First-principles data

When mobile holes (h⁺) in Ge$_2$SSe [R3m] is calculated with HSE06+SOC, the Seebeck coefficient at 900 K (doping 1e+18 per cm³) is 37 μV/K, the Seebeck coefficient at 900 K (doping 1e+19 per cm³) is 339 μV/K, the Seebeck coefficient at 900 K (doping 1e+20 per cm³) is 195 μV/K and the Seebeck coefficient at 900 K (doping 1e+21 per cm³) is 56 μV/K. When an In$_\text{Pb}$ center in Rb-Cd-Pb compound Rb$_2$CdPb [Cmcm] (sublattice concentration 1/8) is calculated with DFT (PBEsol), the substitution energy is 0.63 eV.